{"formula": "2H-VTe2", "sg": "P63/mmc", "xc": "r²SCAN", "remark": "other calculations of this phase find no net moment", "total magnetic moment per formula unit [μB]": 1.00}
{"formula": "Cs2Pt3Se4", "sg": "Fmmm", "xc": "r²SCAN", "total magnetic moment [μB/formula unit]": 0.00}
{"formula": "orthorhombic TiAg", "sg": "Pmma, no. 51", "xc": "HSE", "remark": "another spin order may be lower", "total magnetic moment [μB per formula unit]": 1.54}
{"formula": "tetragonal SrCdBi₂", "sg": "I4/mmm, no. 139", "xc": "r2SCAN+rVV10", "magnetic moment per formula unit [μB]": 0.00}